First-principles data

Crystal  Symmetry  System  Method  Remark  Result
2H-tungsten disulfide  P6_3/mmc, hexagonal  N_S–Ta_W complex  HSE  shallow levels aren't counted  max. stable charge state 0 e; lowest stable charge state -2 e
wurtzite ZnO  P63mc  Cu on Zn's site next to In on Zn's site  HSE  shallow levels aren't counted  max. stable charge state 1 e; lowest stable charge state 0 e
polar orthorhombic hafnium oxide  Pca2_1, orthorhombic  Mg_Hf–Mg_Hf complex  HSE  the host may rearrange around Mg_Hf–Mg_Hf(0); shallow levels aren't counted  max. stable charge state 0 e
monoclinic zirconia  P2_1/c, monoclinic  Al_Zr–C_O complex  HSE  the host may rearrange around Al_Zr–C_O(+5); Al_Zr–C_O(+5) may not be converged; shallow levels aren't counted  max. stable charge state 5 e
wurtzite GaN  P63mc  Mg on Ga's site next to a vacancy of N  HSE  shallow levels aren't counted  max. stable charge state 2 e; lowest stable charge state 0 e
molybdenite (molybdenum disulfide)  P6_3/mmc, hexagonal  Re_Mo–V_S complex  HSE  shallow levels aren't counted  max. stable charge state 1 e; lowest stable charge state -1 e
α-quartz silica  -  B_Si–Mg_Si complex  HSE  the host may rearrange around B_Si–Mg_Si(+2); shallow levels aren't counted  max. stable charge state 2 e
c-silicon  -  Al_Si–Te_Si complex  HSE  shallow levels aren't counted  max. stable charge state 1 e; lowest stable charge state 0 e
4H-silicon carbide  P6_3mc, hexagonal  B_Si–H_i complex  HSE  shallow levels aren't counted  max. stable charge state 0 e; lowest stable charge state -1 e
zinc-blende gallium arsenide  F-43m, cubic  Te_As–V_Ga complex  HSE  shallow levels aren't counted  max. stable charge state 0 e; lowest stable charge state -2 e
sapphire (alumina)  -  C_Al–La_Al complex  HSE  C_Al–La_Al(+3) may not be converged; the host may rearrange around C_Al–La_Al(+3); shallow levels aren't counted  max. stable charge state 3 e
wurtzite aluminum nitride  P6_3mc, hexagonal  Mn_Al defect  HSE  shallow levels aren't counted  max. stable charge state 2 e; lowest stable charge state -1 e
orthorhombic disilicon dinitride oxide  Cmc2_1, orthorhombic  Al_Si–V_N complex  HSE  Al_Si–v_N(+2) can rearrange into a lower defect; Al_Si–v_N can rearrange into a lower defect; shallow levels aren't counted  max. stable charge state 2 e
cubic carbon  Fd-3m, cubic  Sn_C–C_i complex  HSE  Sn_C–C_i(+1) may not be converged; shallow levels aren't counted  max. stable charge state 1 e
anatase titanium dioxide  -  F_O–V_Ti complex  HSE  the host may rearrange around F_O–v_Ti(+2); shallow levels aren't counted  max. stable charge state 2 e
bixbyite indium oxide  -  V_In–V_O complex  HSE  the host may rearrange around v_In–v_O(+3); shallow levels aren't counted  max. stable charge state 3 e